According to r2SCAN+rVV10, Ba2ScTaSe6 in R-3m has a reflectance at 450 nm of 24 %, a reflectance at 550 nm of 32 %, a reflectance at 633 nm of 33 % and a reflectance at 650 nm of 33 %.